According to vdW-DF2, SrRu2Ge2 (I4/mmm, no. 139) has an electronic density of states near the Fermi level (within about 0.4 eV) of 0.567 states/eV per atom. According to r²SCAN+rVV10, Ta2TiSnS8 (P-1) has an electronic density of states near the Fermi level (within about 0.4 eV) of 0.409 states/eV per atom.